tetragonal Pd2AsO6 [P42/mnm] by r²SCAN => PDOS(E_F) of palladium 4d orbitals per eV per atom of Pd 0.40, PDOS(E_F) of arsenic 4s orbitals per eV per atom of As 0.052, PDOS(E_F) of arsenic 4p orbitals per eV per atom of As 0.031, PDOS(E_F) of oxygen 2p orbitals per eV per atom of O 0.083
MnCo2Pt8 [C2/m] by r²SCAN => PDOS(E_F) of manganese 3d orbitals per eV per atom of Mn 0.22, PDOS(E_F) of cobalt 3d orbitals per eV per atom of Co 0.79, PDOS(E_F) of platinum 5d orbitals per eV per atom of Pt 0.64